Computed values

r2SCAN gives BaAl2S4 (space group I422) a cell volume of 359.5 Å³ and a number of formula units Z of 2.